compound	symmetry	functional	result
YCo3Al2	P6/mmm	r²SCAN	distance between nearest cobalt atoms 2.41 Å; minimum Co–Al interatomic distance 2.46 Å; minimum Y–Co interatomic distance 2.84 Å
AgScS2	C2/m	r²SCAN	minimum Ag–S interatomic distance 2.42 Å; minimum Sc–S interatomic distance 2.56 Å
ordered Hf0.375Zr0.5Ti0.125	Pmm2, orthorhombic	r²SCAN	minimum Hf–Ti interatomic distance 2.86 Å; distance between nearest hafnium atoms 2.91 Å; minimum Zr–Ti interatomic distance 2.91 Å; minimum Hf–Zr interatomic distance 2.99 Å
C11H19Cl2FeN2PS	P-1, triclinic	r²SCAN+rVV10	minimum Fe–Cl interatomic distance 2.23 Å; minimum H–Cl interatomic distance 2.23 Å
Ca3Ga2Sb4	Pnnm	r²SCAN+rVV10	minimum Ga–Sb interatomic distance 2.66 Å; minimum Ca–Sb interatomic distance 3.07 Å
C6H7BrO3	P212121, orthorhombic	r²SCAN+rVV10	minimum H–O interatomic distance 0.99 Å; minimum C–H interatomic distance 1.08 Å; distance between nearest carbon atoms 1.33 Å; minimum C–O interatomic distance 1.42 Å; minimum C–Br interatomic distance 1.91 Å
ScLiRb2F6	Fm-3m, cubic	r²SCAN	minimum Sc–F interatomic distance 2.02 Å; minimum Li–F interatomic distance 2.13 Å; minimum Rb–F interatomic distance 2.94 Å
Sc3AgCs2F12	R-3m, rhombohedral	r²SCAN	minimum Sc–F interatomic distance 1.97 Å; minimum Ag–F interatomic distance 2.49 Å; minimum Cs–F interatomic distance 2.99 Å
Rb2AsF5	Cmcm, orthorhombic	r²SCAN	minimum As–F interatomic distance 1.79 Å; minimum Rb–F interatomic distance 2.77 Å
Pt4RhNi4	I4/mmm, tetragonal	r²SCAN	minimum Rh–Pt interatomic distance 2.60 Å; minimum Ni–Pt interatomic distance 2.61 Å
P4ON6	Pnnm	r²SCAN	minimum P–N interatomic distance 1.56 Å; minimum P–O interatomic distance 1.58 Å
In3La5Sr	P-62m, hexagonal	r²SCAN	minimum La–In interatomic distance 3.25 Å; distance between nearest lanthanum atoms 3.25 Å; distance between nearest strontium atoms 3.54 Å